First-principles data

Crystal; Symmetry; Case; Functional; Remark; Result
Pt2Ba3O7; Cc; (130)-oriented surface, top layer Ba (out of Ba6O), then Ba and, on the other side, top layer Ba5O (out of Ba6O), then 4 O; r²SCAN; -; "γ_avg 0.72 J m-2; azimuthally averaged mean surface stress (tensile > 0) 0.8 N/m"
CaNi5Cu7; Imm2; -; r²SCAN; -; magnetization M 0.00 μB per atom
Cr2MnSe3S; Cm; -; r2SCAN shifted to the HSE06 gap; -; "calculated absorption onset energy minus bandgap 0.25 eV; absorption threshold for vertical transitions at α = 10 μm⁻¹ 2.04 eV; 589 nm absorption coefficient due to k-conserving transitions 13 per μm; ideal PCE at 0.5 μm absorber thickness (direct transitions only) 23.9 %"
LiI(110)/CuInS2(101) stack; -; -; r2SCAN+rVV10; -; "ideal work of separation (W_sep) 0.594 J m-2; shortest film–substrate distance 2.35 Å; interfacial dipole energy -1.01 eV"
MgScInS4; Imma; -; r²SCAN; -; "lattice constant a 7.534 Å; unit cell dimension b 7.568 Å; c lattice constant 10.73 Å; ρ_calc 3.391 g/cm³; mean distance to the closest neighbouring atom 2.501 Å"
AlIn3O6; R-3; O_i, in the growth that favours it most; r2SCAN with HSE06 band edges; further charges may be stable; "defect formation energy at the valence band maximum (q = +1) 1.88 eV; defect formation energy at the valence band maximum (q = 0) 2.92 eV; defect formation energy at the valence band maximum (q = -1) 6.58 eV; defect formation energy at the valence band maximum (q = -2) 9.01 eV"
β-indium monoselenide; P63/mmc; +1.12% shear strain between [11-20] and [1-100]; HSE06+D3; -; "mean distance to the closest neighbouring atom 2.636 Å; minimum distance from In to its nearest neighbors 2.636 Å; maximum first-shell In–neighbour separation r_max 2.789 Å"
Ta(110) on Hf-ended SrHfO3(010) (orthorhombic perovskite structure); -; -; r2SCAN+rVV10; -; interfacial distance 2.23 Å
VMgO3; Cmcm; +0.8% biaxial strain in the (100) plane; HISS; -; "largest local spin magnetic moment μ_spin 0.785 μB; elastic strain energy 1.603 meV atom⁻¹; average in-plane normal stress (+ tensile, − compressive) 2.321 GPa"
Pb2Co4MnTi; P4/nmm; -; v2-sregTM; -; "density of states N(E) averaged over approximately E_F ± 0.4 eV 0.383 states/eV per atom; spin polarization around the Fermi energy 54.12 %; largest local spin magnetic moment μ_spin 3.368 μB"
In2ZnRbBr5; I4/mcm; -; r2SCAN+rVV10; -; electron effective mass m* 0.64 mₑ
BaGeSe2; Cc; -; r2SCAN+rVV10; -; volume 29.5 Å³/atom
Cd8O2SeS5; Pm; -; GGA-PBEsol; -; enthalpy of formation -0.70 eV/atom
Sr2CoCO3F5; P21/c; -; r2SCAN+U shifted to the HSE06 gap; -; "absorption threshold for vertical transitions at α = 1 μm⁻¹ 4.66 eV; calculated absorption onset energy minus bandgap 0.04 eV; absorption threshold for vertical transitions at α = 10 μm⁻¹ 4.73 eV; 589 nm absorption coefficient due to k-conserving transitions 0.00 per μm; ideal PCE at 0.5 μm absorber thickness (direct transitions only) 0.0 %"
FeC6O3SCl2; P-1; -; r2SCAN+rVV10; -; magnetization M 0.00 μB per atom
Hg2AgBS4; Pmn21; electrons; HSE06+SOC; -; "absolute Seebeck coefficient S(T = 300 K) at doping level N = 1e+18 cm⁻³ -268 uV/K; absolute Seebeck coefficient S(T = 300 K) at doping level N = 1e+19 cm⁻³ -103 uV/K; absolute Seebeck coefficient S(T = 300 K) at doping level N = 1e+20 cm⁻³ -28 uV/K"
Tc2VO9; Cmc21; -; r2SCAN+rVV10; -; "electric field gradient (EFG) V_zz at vanadium nuclei 1.09 ×10²¹ V/m²; EFG asymmetry parameter η at the V site 0.71; modulus of the vanadium nuclear quadrupole coupling e²Qq/h 1.37 MHz; highest ν_NQR(V) 0.278 MHz"
PdCa2Si2; C2/m; -; r²SCAN; -; C46 6.1 GPa
IrAuF6; R-3; -; GGA-PBEsol; -; bulk elastic modulus 26 GPa
Zn3CdTe4; P-43m; F_Te; r2SCAN+rVV10 with HSE06 band edges; -; full width at half maximum of the emission band at 300 K for electron capture at charge 0 0.44 eV
LaFI2; -; sheet, two layers, parallel, I over La; r2SCAN+D3(BJ); -; ionization potential (IP) 6.77 eV
GaAl5NP3As2; Pm; -; PET-OMAD-S (machine-learned potential); -; bulk elastic modulus 82 GPa
AlMnSi; I4mm; Sb_Si; r2SCAN with HSE06 band edges; further charges may be stable; "ZPL energy for hole capture by the 0 charge state 1.48 eV; Franck-Condon shift d_FC for capture of a hole by a center of charge 0 0.17 eV; mean phonon energy ħω for hole capture at q = 0 41 meV; Huang–Rhys factor (lower bound) for hole capture in the 0 charge state 4.1; classical hole capture barrier (q = 0) 2.52 eV; vertical emission energy for radiative hole capture by the 0 state 1.31 eV"
amorphous Si38.9Ba2.9O13.4N44.8; -; -; r2SCAN+rVV10; "a learned potential made the glass; this method failed its lab check; its conductivities tend to be low"; "thermal conductivity (Allen-Feldman, 100 K) 0.407 W m⁻¹ K⁻¹; thermal conductivity (Allen-Feldman, 150 K) 0.660 W m⁻¹ K⁻¹; thermal conductivity (Allen-Feldman, 200 K) 0.857 W m⁻¹ K⁻¹; thermal conductivity (Allen-Feldman, 250 K) 1.01 W m⁻¹ K⁻¹; thermal conductivity (Allen-Feldman, 400 K) 1.27 W m⁻¹ K⁻¹; thermal conductivity (Allen-Feldman, 500 K) 1.37 W m⁻¹ K⁻¹"
SrLaAlO4; I4mm; -; HSE06; -; "calculated direct gap E_g^dir 4.77 eV; calculated band gap with SOC 4.54 eV"
C3Cl3BrN2S3; P21/m; -; r2SCAN+D3(BJ); -; volume 21.4 Å³/atom
RhK2H2F8; P21/c; -; r²SCAN; -; "electric field gradient (EFG) V_zz at potassium nuclei -1.06 ×10²¹ V/m²; EFG asymmetry parameter η at the K site 0.36; modulus of the potassium nuclear quadrupole coupling e²Qq/h 1.54 MHz; highest ν_NQR(K) 0.786 MHz; electric field gradient (EFG) V_zz at rhodium nuclei -19.3 ×10²¹ V/m²; EFG asymmetry parameter η at the Rh site 0.05"
ScSbSe; I4/mmm; -; SOGGA11; -; "isotropic shear modulus μ (Hill approximation) 32.50 GPa; Hill Young's modulus E_H 85.20 GPa; single-crystal elastic constant C11 132.0 GPa; single-crystal elastic constant C12 87.76 GPa; single-crystal elastic constant C13 25.64 GPa; single-crystal elastic constant C33 140.8 GPa"
Al2AuAgO4; P-6m2; +2% uniaxial strain along [0001]; r²SCAN; -; "lowest zone-center optical phonon frequency (negative if imaginary) 58.12 cm^-1; mean phonon thermal conductivity κ_ph at a temperature of 300 K 32.78 W m⁻¹ K⁻¹; basal-plane (⊥ c) lattice thermal conductivity at T = 300 K 38.01 W m⁻¹ K⁻¹; lattice contribution to the c-axis thermal conductivity at 300 K 22.32 W m⁻¹ K⁻¹; isotopically pure lattice thermal conductivity κ_pure at 300 K, averaged over x, y and z 33.00 W m⁻¹ K⁻¹"
Zn3IrCa2; R-3m; -; r²SCAN; -; "interband ε_2 at 3 eV 9.1; interband ε_2 at 5 eV 4.0"
PbTl2I4; C2/m; -; r2SCAN+SOC; doubtful: it includes the strain energy of another functional's geometry; enthalpy of formation -0.80 eV/atom
SnPd2Y2; P4/mbm; -; r²SCAN; -; bulk elastic modulus 96 GPa